r2SCANh predicts that triclinic Mn2LiO3 (P-1, triclinic) has an Eg (r2SCANh) of 1.30 eV and an offset of the lowest direct bandgap above the fundamental bandgap with the r2SCANh hybrid functional of 0.08 eV.